We ran r2SCAN on La4Pd3Ga (Pmm2) and found that its main component V_zz of the EFG tensor at Ga is -3.64 ×10²¹ V/m², its EFG asymmetry parameter η at the Ga site is 0.99, its magnitude of the Ga quadrupole coupling constant is 15.0 MHz and its position of the highest-frequency peak in the gallium NQR spectrum is 8.66 MHz.
We ran r2SCAN+rVV10 on Hg·NH3 (Aem2) and found that its main component V_zz of the EFG tensor at N is -7.20 ×10²¹ V/m², its EFG asymmetry parameter η at the N site is 0.10, its magnitude of the N quadrupole coupling constant is 3.56 MHz and its position of the highest-frequency peak in the nitrogen NQR spectrum is 2.76 MHz.